Simulation summary

We ran r2SCAN+rVV10 on K2MgSnS4 (I-42m) and found that its total spin moment is 0.00 μB per formula unit.
We ran HSE on tetragonal Er2AsO2 (I4/mmm) (remark: another spin order may be lower) and found that its net magnetic moment is 5.94 μB per formula unit.
We ran GGA-PBE on tetragonal MnNi4B2Si (I4/mcm) (remark: another spin order may be lower) and found that its total spin moment per formula unit is 2.58 μB.
When Rb2NaSbCl6 (Fm-3m) is calculated with r2SCAN+rVV10, the magnetic moment is 0.00 μB per formula unit.
When tetragonal Sr2VGe2O8 (P4bm) is calculated with PBE+U (remark: another spin order may be lower), the total spin moment is 1.00 μB/formula unit.
We ran r²SCAN on trigonal Li3RhIn2 (P-3m1) and found that its total magnetic moment is 0.00 μB per formula unit.
We ran r²SCAN on tetragonal RhPt2Zn (I4/mmm) (remark: another spin order may be lower) and found that its magnetic moment is 1.18 μB/formula unit.
When monoclinic Cr2TaMoC4 (P2/m) is calculated with r²SCAN (remark: another spin order may be lower), the total spin moment is 3.96 μB/formula unit.
We ran WC on PdPtNi6 (P4/mmm) and found that its magnetic moment is 4.84 μB per formula unit.
We ran r²SCAN on tetragonal LiCoPdF6 (P42nm) and found that its total spin moment is 0.00 μB/formula unit.
We ran r²SCAN on monoclinic LiCoHf2F11 (C2/m) (remark: another spin order may be lower) and found that its net magnetic moment is 3.0 μB/formula unit.
We ran r²SCAN on monoclinic Ca3Pt4Zn7 (C2/m) and found that its magnetic moment per formula unit is 0.00 μB.
We ran r2SCAN+U+rVV10 on LiV3Cl8 (R-3m) and found that its total spin moment is 8.00 μB/formula unit.
We ran r²SCAN on tetragonal Gd2OsAg (P4/mmm) and found that its magnetic moment per formula unit is 14.4 μB.
We ran r2SCAN+U on rhombohedral Ra2Ni2O5 (R32) and found that its net moment m per formula unit is 0.00 μ_B.
We ran r2SCAN+rVV10 on K4Na4W7MoO24 (P4mm) (remark: the magnetic order is undecided) and found that its magnetic moment per formula unit is 1.45 μB.
We ran r²SCAN on MnPd4 (I4/m) (remark: not the ground state) and found that its total magnetic moment is 5.35 μB per formula unit.
We ran PBE+D3 on BeBrCl (C2/m) and found that its total spin moment is 0.00 μB/formula unit.
When orthorhombic Ti3Zn2B5 (Cmcm) is calculated with GGA-PBE, the total magnetic moment is 0.00 μB per formula unit.
When tetragonal Fe2Ge3 (P-4c2) is calculated with r²SCAN, the magnetic moment per formula unit is 0.00 μB.
We ran PBEsol+SOC on cubic Ba2UCoO6 (Fm-3m) (remark: other calculations of this phase find no net moment) and found that its net magnetic moment is 2.98 μB per formula unit.
When tetragonal NbOsIr2 (P4/mmm) is calculated with r²SCAN, the magnetic moment is 0.00 μB/formula unit.
We ran r²SCAN on tetragonal V3FePt2 (P4/mmm) and found that its net magnetic moment is 0.00 μB per formula unit.
When L10 NiFe is calculated with revPBE, the net magnetic moment is 3.30 μB per formula unit.